Calculated properties

formula, symmetry, system, theory, result
B2 RhAl, Pm-3m, -, DFT-PBEsol, average DOS within approximately ±0.2 eV of the Fermi level 0.305 states/eV per atom; mean carrier speed at the Fermi energy 5.302 10⁵ m/s
Pd3Se2, R32, -, HSEsol, average DOS within approximately ±0.2 eV of the Fermi level 0.276 states/eV per atom; Voigt–Reuss–Hill shear modulus 37.67 GPa; aggregate Young's modulus Y (VRH) 101.3 GPa; elastic stiffness constant C11 166.8 GPa; elastic stiffness constant C12 108.8 GPa; elastic stiffness constant C13 65.52 GPa
ZrNbW2N4, Pmm2, -, WC, average DOS within approximately ±0.2 eV of the Fermi level 0.298 states/eV per atom
Ir2InGa, P4/mmm, "(110) facet, 10.5 Å film", HSE12s+SOC, average DOS within approximately ±0.2 eV of the Fermi level 0.412 states/eV per atom
NbW2Mo4, C2/m, +0.8% uniaxial strain along [001], DFT (r2SCAN), average DOS within approximately ±0.2 eV of the Fermi level 0.457 states/eV per atom; uniaxial stress (tension positive) 2.310 GPa
ZrIrCoAl, F-43m, -, MN12-SX, average DOS within approximately ±0.2 eV of the Fermi level 0.193 states/eV per atom; degree of spin polarisation around E_F 100 %; maximum spin magnetic moment on a single atom 1.629 μ_B
VTaSiC3, P3m1, +1% uniaxial strain along [1-100], DFT (r2SCAN), average DOS within approximately ±0.2 eV of the Fermi level 0.430 states/eV per atom; strain energy 1.097 meV/atom; uniaxial stress (tension positive) 3.026 GPa
NbSnPtSe6, R3, -, r2SCAN+rVV10, average DOS within approximately ±0.2 eV of the Fermi level 0.397 states/eV per atom
Ta2NbAsP2, Amm2, -, hybrid DFT (HSE06), average DOS within approximately ±0.2 eV of the Fermi level 0.132 states/eV per atom
Rh3Sb, I4/mmm, -, MS-PBEl, average DOS within approximately ±0.2 eV of the Fermi level 1.373 states/eV per atom; mean carrier speed at the Fermi energy 2.432 10⁵ m/s
Cu2Au3Sn, Cmmm, on the lattice of Cu2In3Sn, DFT (r2SCAN), average DOS within approximately ±0.2 eV of the Fermi level 0.314 states/eV per atom
D022 titanium trialuminide, I4/mmm, -, LAK, average DOS within approximately ±0.2 eV of the Fermi level 0.402 states/eV per atom; mean carrier speed at the Fermi energy 5.117 10⁵ m/s
Ge3C, R-3m, +2.4% biaxial strain in the (0001) plane, DFT (r2SCAN), average DOS within approximately ±0.2 eV of the Fermi level 0.047 states/eV per atom; strain energy 13.07 meV/atom; mean in-plane stress (negative in compression) 4.848 GPa
TiHfWC3, Imm2, -, hybrid DFT (HSE06), average DOS within approximately ±0.2 eV of the Fermi level 0.239 states/eV per atom
RhCoPd2As2, P-4m2, -, AM05, average DOS within approximately ±0.2 eV of the Fermi level 0.176 states/eV per atom
Ti6CO2, P-31m, -, r2SCAN+rVV10, average DOS within approximately ±0.2 eV of the Fermi level 0.742 states/eV per atom
ZrNbGa, I4/mmm, +3% uniaxial strain along [110], rSCAN, average DOS within approximately ±0.2 eV of the Fermi level 0.840 states/eV per atom
Ti4AgAl3, I4/mmm, -, r2SCAN-L, average DOS within approximately ±0.2 eV of the Fermi level 0.897 states/eV per atom
beta-MoGe2, I4/mmm, +2.4% biaxial strain in the (100) plane, DFT (r2SCAN), average DOS within approximately ±0.2 eV of the Fermi level 0.230 states/eV per atom; mean carrier speed at the Fermi energy 3.960 10⁵ m/s; strain energy 19.23 meV/atom; mean in-plane stress (negative in compression) 8.109 GPa
Ir3Au, P4/mmm, -, SCAN, average DOS within approximately ±0.2 eV of the Fermi level 0.745 states/eV per atom; mean carrier speed at the Fermi energy 5.596 10⁵ m/s
IrCo, -, "slab cut parallel to the (010) plane, about 8 Å thick ({0001} on the underlying hexagonal axes)", DFT (r2SCAN), average DOS within approximately ±0.2 eV of the Fermi level 1.182 states/eV per atom; degree of spin polarisation around E_F -9.55 %; maximum spin magnetic moment on a single atom 2.022 μ_B
NbTiAl, Imma, on the lattice of NbVAl, DFT (LDA), average DOS within approximately ±0.2 eV of the Fermi level 0.931 states/eV per atom
La4AsPTe2, Pmm2, "-3% biaxial strain in the (001) plane, other dimensions held", r2SCAN+SOC, average DOS within approximately ±0.2 eV of the Fermi level 0.321 states/eV per atom
Fe3Zn, Fm-3m, -, vdW-DF-cx, average DOS within approximately ±0.2 eV of the Fermi level 1.022 states/eV per atom; mean carrier speed at the Fermi energy 2.082 10⁵ m/s; degree of spin polarisation around E_F -58.92 %; maximum spin magnetic moment on a single atom 2.311 μ_B